| compound | symmetry | functional | result |
|---|---|---|---|
| Cs₂USeBr₅ | I4mm, No. 107 | r2SCAN+U | electron mass m* in the basal (ab) plane 4.4 m_0 |
| NaPr2OsO6 | P21/c | DFT-r2SCAN | effective mass of electrons at an angle of 15° to the crystallographic c axis 5.9 m_0; m_n* at 15° to the bc-plane normal 17 m_0 |